| formula | space group | system | method | binding energy from the Fermi level [eV] | binding energy shift [eV] | initial state part of the shift [eV] | screening part of the shift [eV] |
|---|---|---|---|---|---|---|---|
| La2MgNi2 | P4/mbm | Ni 2p XPS peak, reference: NiAl, in space group 221 | r2SCAN | 852.18 | -0.62 | -0.54 | -0.08 |